Simulation summary

NaCl-type LaSb; PET-OMat-S (machine-learned potential); unit cell volume (Z = 4) 280.9 Å³
Ge3 La7 Se5 Y1 (R3m, rhombohedral); DFT (PBEsol); cell volume V (hexagonal axes) 1332 Å³; number of atoms in the cell 48